First-principles data

| Formula | Symmetry | Case | Theory | Remark | Surface energy γ [J m-2] |
|---|---|---|---|---|---|
| AgInSiSe$_{4}$(112) slab | I$\bar{4}$, #82 | - | r²SCAN+rVV10 | - | 0.58 |
| Ca$_{7}$Ge$_{3}$N$_{2}$(100) slab | Cmmm, #65 | - | r2SCAN meta-GGA | - | 0.64 |
| Mg$_{2}$Rh$_{3}$Zn(010) slab | Cmmm, #65 | - | r2SCAN meta-GGA | - | 1.72 |
| orthorhombic RbLi2F3 | Immm | (1 0 0) surface, 3.8 Å film | DFT (PBEsol) | - | 0.40 |
| Zr$_{2}$Fe$_{2}$GeSi(10$\bar{1}$2) slab | P$\bar{6}$, #174 | - | r2SCAN meta-GGA | - | 2.11 |
| USbSe(100) slab | P4/nmm, #129 | film 6.1 angstroms in thickness | MACE-MPA-0 (machine-learned potential) | - | 0.82 |
| Sr4Mg5La | P4/mmm | (110) surface, 11.5 Å film | HSE12s | doubtful: it includes the strain energy of another functional's geometry | 0.53 |
| W$_{4}$Pd$_{2}$C$_{3}$(0001) slab | P6$_{3}$/mmc, #194 | - | r2SCAN meta-GGA | - | 1.58 |
| BaMgBiF(102) slab | P4/nmm, #129 | MgF termination above Bi | r²SCAN+rVV10 | - | 0.56 |
| monoclinic barium bismuthate(001) slab | C2/m, #12 | a half-occupied layer of Bi termination above 2 O | r2SCAN meta-GGA | - | 0.70 |
| MgZrO3 | R-3 | (01-15) surface | r2SCAN meta-GGA | - | 1.27 |
| LaZn$_{2}$In(001) slab | Pmma, #51 | film 23.0 angstroms in thickness | DFT (PBEsol) | - | 0.71 |
| NaTl$_{5}$Sr$_{9}$O$_{12}$(11$\bar{2}$3) slab | P31m, #157 | - | r²SCAN+rVV10 | - | 0.61 |
| cubic Rb$_{3}$Bi(331) slab | - | - | r²SCAN+rVV10 | perhaps lowered by a distortion | 0.29 |
| YCu$_{2}$Si$_{2}$(102) slab | I4/mmm, #139 | - | r2SCAN meta-GGA | - | 1.59 |
| Cu$_{2}$HgSnTeS$_{3}$(001) slab | Cm, #8 | - | r2SCAN meta-GGA | - | 0.29 |
| AgScS2 | C2 | (112) surface | r2SCAN meta-GGA | - | 0.45 |
| NiAgCu$_{4}$Al$_{2}$(11$\bar{2}$0) slab | R3m, #160 | film 6.2 angstroms in thickness | DFT (PBEsol) | - | 1.53 |
| MgInCl$_{3}$(10$\bar{1}$0) slab | P6$_{3}$/mmc, #194 | - | r²SCAN+rVV10 | - | 0.15 |
| Ba$_{2}$GaGeN(001) slab | P2$_{1}$/m, #11 | - | r²SCAN+rVV10 | - | 0.66 |
| YNi$_{3}$P$_{3}$(109) slab | I4/mmm, #139 | without spin polarization | r2SCAN meta-GGA | - | 1.02 |
| BaRuGa3 | Pm-3m | (310) surface | DFT (PBEsol) | - | 1.19 |
| YPt2Al | R-3m | (11-20) surface, 8.7 Å film | r²SCAN+D3(BJ)+SOC | - | 1.87 |
| Ta$_{3}$WRu(151) slab | Cmcm, #63 | - | r2SCAN meta-GGA | - | 3.01 |